Calculated properties

r2SCAN predicts that tetragonal AgBa<sub>2</sub>O<sub>6</sub>Os in I4/m, tetragonal has a mean Bader charge (Ag) of 0.77 e, a mean Bader charge (Ba) of 1.63 e, a mean Bader charge (Os) of 2.69 e and a mean Bader charge (O) of -1.12 e.
r2SCAN predicts that Ca3Ga2Si3 in Cmcm has a mean Bader charge (Ca) of 1.36 e, a mean Bader charge (Ga) of -0.61 e and a mean Bader charge (Si) of -0.95 e.
r2SCAN+rVV10 predicts that monoclinic K<sub>2</sub>C<sub>6</sub>O<sub>4</sub>Br<sub>2</sub>·2H<sub>2</sub>O in P2<sub>1</sub>/c, monoclinic has a mean Bader charge (K) of 0.89 e, a mean Bader charge (H) of 0.61 e, a mean Bader charge (C) of 0.57 e, a mean Bader charge (O) of -1.25 e and a mean Bader charge (Br) of -0.10 e.
r2SCAN+rVV10 gives orthorhombic AsF<sub>5</sub>Tl<sub>2</sub> in Cmcm, orthorhombic a mean Bader charge (Tl) of 0.89 e, a mean Bader charge (As) of 2.03 e and a mean Bader charge (F) of -0.76 e.
r2SCAN predicts that hexagonal Co<sub>2</sub>Sc in P6<sub>3</sub>/mmc, hexagonal has a mean Bader charge (Sc) of 1.47 e and a mean Bader charge (Co) of -0.74 e.
r2SCAN predicts that cubic CuFe<sub>4</sub>Nb in F-43m, cubic has a mean Bader charge (Nb) of 1.07 e, a mean Bader charge (Fe) of -0.22 e and a mean Bader charge (Cu) of -0.19 e.
r2SCAN gives Fe4Pd7Pt in P-1 a mean Bader charge (Fe) of 0.69 e, a mean Bader charge (Pd) of -0.33 e and a mean Bader charge (Pt) of -0.44 e.
r2SCAN gives tetragonal CrNiPt<sub>6</sub> in P4/mmm, tetragonal a mean Bader charge (Cr) of 1.21 e, a mean Bader charge (Ni) of 0.53 e and a mean Bader charge (Pt) of -0.29 e.
r2SCAN predicts that orthorhombic H<sub>3</sub>MgNi<sub>2</sub> in Cmce, orthorhombic has a mean Bader charge (Mg) of 1.64 e, a mean Bader charge (Ni) of -0.19 e and a mean Bader charge (H) of -0.42 e.
r2SCAN gives orthorhombic NiSr in Cmcm, orthorhombic a mean Bader charge (Sr) of 1.20 e and a mean Bader charge (Ni) of -1.20 e.
r2SCAN+rVV10 predicts that BiCl3 in Pnma has a mean Bader charge (Bi) of 1.76 e and a mean Bader charge (Cl) of -0.59 e.
r2SCAN gives tetragonal Bi<sub>2</sub>O<sub>4</sub>Sr in I4<sub>1</sub>, tetragonal a mean Bader charge (Sr) of 1.66 e, a mean Bader charge (Bi) of 1.77 e and a mean Bader charge (O) of -1.30 e.
r2SCAN+rVV10 gives CaPb2Cl6 in P42/mnm a mean Bader charge (Ca) of 1.61 e, a mean Bader charge (Pb) of 1.37 e and a mean Bader charge (Cl) of -0.72 e.
r2SCAN+U predicts that rhombohedral Np<sub>3</sub>O<sub>12</sub>Rb<sub>2</sub>Zr in R-3m, rhombohedral has a mean Bader charge (Rb) of 0.93 e, a mean Bader charge (Np) of 2.88 e, a mean Bader charge (Zr) of 2.72 e and a mean Bader charge (O) of -1.10 e.
r2SCAN predicts that rhombohedral Ce<sub>5</sub>N<sub>8</sub>Th<sub>3</sub> in R-3m, rhombohedral has a mean Bader charge (Ce) of 1.68 e, a mean Bader charge (Th) of 2.12 e and a mean Bader charge (N) of -1.85 e.
r2SCAN predicts that monoclinic As<sub>3</sub>Cr<sub>4</sub> in Cm, monoclinic has a mean Bader charge (Cr) of 0.85 e and a mean Bader charge (As) of -1.14 e.
r2SCAN gives YRu2BC in Cmcm a mean Bader charge (Y) of 1.83 e, a mean Bader charge (Ru) of -0.05 e, a mean Bader charge (B) of -0.46 e and a mean Bader charge (C) of -1.27 e.
r2SCAN+rVV10 predicts that cubic Au<sub>3</sub>Ce<sub>3</sub>Sb<sub>4</sub> in I-43d, cubic has a mean Bader charge (Ce) of 1.60 e, a mean Bader charge (Au) of -1.02 e and a mean Bader charge (Sb) of -0.44 e.
r2SCAN gives orthorhombic Co<sub>5</sub>NiSc<sub>6</sub> in Cmmm, orthorhombic a mean Bader charge (Sc) of 1.44 e, a mean Bader charge (Co) of -1.42 e and a mean Bader charge (Ni) of -1.50 e.
r2SCAN+rVV10 predicts that orthorhombic Al<sub>3</sub>ITe<sub>3</sub> in Pnma, orthorhombic has a mean Bader charge (Te) of -1.32 e and a mean Bader charge (I) of -0.73 e.
r2SCAN gives Ca2Ir3Zn in R-3m a mean Bader charge (Ca) of 1.35 e, a mean Bader charge (Ir) of -0.97 e and a mean Bader charge (Zn) of 0.21 e.
r2SCAN predicts that La8Ga2Bi in C2/m has a mean Bader charge (La) of 0.61 e, a mean Bader charge (Ga) of -1.63 e and a mean Bader charge (Bi) of -1.59 e.
r2SCAN+rVV10 predicts that orthorhombic BiGe<sub>2</sub>Sr<sub>2</sub> in Cmmm, orthorhombic has a mean Bader charge (Sr) of 1.36 e, a mean Bader charge (Ge) of -0.87 e and a mean Bader charge (Bi) of -0.97 e.
r2SCAN gives orthorhombic BiPd in Cmc2<sub>1</sub>, orthorhombic a mean Bader charge (Pd) of -0.42 e and a mean Bader charge (Bi) of 0.42 e.
r2SCAN predicts that TaCoB4 in P6/mmm has a mean Bader charge (Ta) of 1.64 e, a mean Bader charge (Co) of 0.42 e and a mean Bader charge (B) of -0.51 e.
r2SCAN+U predicts that CoGeRuO6 in P-31c has a mean Bader charge (Co) of 1.57 e, a mean Bader charge (Ge) of 2.54 e, a mean Bader charge (Ru) of 2.20 e and a mean Bader charge (O) of -1.05 e.
r2SCAN+rVV10 gives monoclinic CaLaS<sub>4</sub>Sr<sub>2</sub> in P2/m, monoclinic a mean Bader charge (Sr) of 1.46 e, a mean Bader charge (Ca) of 1.49 e, a mean Bader charge (La) of 1.73 e and a mean Bader charge (S) of -1.54 e.
r2SCAN gives orthorhombic As<sub>2</sub>Ca<sub>2</sub>Zn in Cmc2<sub>1</sub>, orthorhombic a mean Bader charge (Ca) of 1.43 e, a mean Bader charge (Zn) of 0.35 e and a mean Bader charge (As) of -1.60 e.
r2SCAN predicts that orthorhombic Ca<sub>2</sub>Pd<sub>3</sub> in Immm, orthorhombic has a mean Bader charge (Ca) of 1.37 e and a mean Bader charge (Pd) of -0.92 e.
r2SCAN predicts that trigonal Al<sub>6</sub>PdY<sub>2</sub> in P-3m1, trigonal has a mean Bader charge (Y) of 1.50 e, a mean Bader charge (Pd) of -2.59 e and a mean Bader charge (Al) of -0.07 e.
r2SCAN+rVV10 gives monoclinic NbRuTe<sub>2</sub> in P2<sub>1</sub>/c, monoclinic a mean Bader charge (Ru) of -0.48 e, a mean Bader charge (Nb) of 1.19 e and a mean Bader charge (Te) of -0.35 e.
r2SCAN predicts that monoclinic Cu<sub>2</sub>NY<sub>6</sub> in P2<sub>1</sub>/c, monoclinic has a mean Bader charge (Y) of 1.31 e, a mean Bader charge (Cu) of -2.62 e and a mean Bader charge (N) of -2.06 e.